First-principles data

[r²SCAN+rVV10] BaSe2Y in R3m, No. 160: cell volume per atom = 28.8 Å³ per atom
[r²SCAN+rVV10 with HSE06 band edges] Fm-3m Al(111) on Fm-3m HfO2(111) (remark: this method failed a lab check: a barrier's change between two metals on one substrate): E_c − E_F at the interface = 1.37 eV, E_F − E_v at the interface = 4.06 eV; vs experiment: Al on HfO2: Schottky barrier for electrons = 2.3 eV (film, zero-field, Al/HfO2/SiO2/Si stack, internal photoemission)
[r2SCAN] Y(SeO3)F in P21/m, neutral F vacancy, F-rich: formation energy before geometry optimization = 6.84 eV, net moment change = 1 Bohr magnetons
[r²SCAN+rVV10] lanthanum copper oxyselenide (100) covered by beryllium oxide (10-10): work of separation per unit area = 1.11 J/m^2, minimum distance across the interface d_min = 1.67 Å, interface dipole potential step ΔV = 0.98 eV
[r2SCAN] CsF6Rb2Y in C2/m, No. 12: electric field gradient (EFG) V_zz at cesium nuclei = -7.83 ×10²¹ V/m², electric field gradient asymmetry η at the cesium nucleus = 0.05, magnitude of the Cs quadrupole coupling constant = 0.649 MHz, highest nuclear quadrupole resonance frequency of cesium = 0.139 MHz, electric field gradient (EFG) V_zz at rubidium nuclei = -3.76 ×10²¹ V/m², electric field gradient asymmetry η at the rubidium nucleus = 0.86
[HSE06] Ag4In2Mg13PbTe20 in I-4, No. 82: calculated bandgap energy = 0.95 eV
[r2SCAN] GeHfNi2 in Cmcm, No. 63: mean Bader charge on nickel atoms = -0.58 e, mean Bader charge on hafnium atoms = 1.70 e, mean Bader charge on germanium atoms = -0.53 e
[GW (G0W0@r²SCAN)] Cu4InO8Y3 in R-3m, No. 166: calculated bandgap energy = 2.89 eV